Compound	Space group	Functional	Result
TiAg₄	Immm	SevenNet-l3i5 (machine-learned potential)	conventional cell volume (10 atoms) 177.1 Å³; volume per atom 17.71 Å³
K₂AgPS₄	I4̄	r2SCAN	unit-cell volume 412.3 Å³; number of atoms in the cell 16
ordered Cd₀.₂₅Zn₀.₇₅Te	P4̄m2	Stillinger-Weber (force field)	unit cell volume (8 atoms) 237.7 Å³
MgZnSi₂O₆	R3̄	r2SCAN+rVV10	conventional cell volume (hexagonal axes) 2576 Å³; number of formula units Z 18